{"formula": "HgCdTe2(001) (P-4m2) [zincblende (100)] deposited on Cu2CdSnTe4(001) (I-42m)", "xc": "r2SCAN+rVV10", "ideal work of separation (W_sep) [J m⁻²]": 0.60, "minimum atom–atom distance between film and substrate [Å]": 2.55, "dipole-induced potential shift at the interface [eV]": 0.24}
{"formula": "orthorhombic EuFeOSe", "sg": "Cmc2_1, No. 36", "xc": "HSE", "theoretical band gap [eV]": 1.7}